Computed values

YAl2CmO6 (Imm2, No. 44) was studied in HSE06 hybrid DFT, where its theoretical least direct gap equals 5.04 eV and its theoretical band gap with spin-orbit coupling equals 4.60 eV.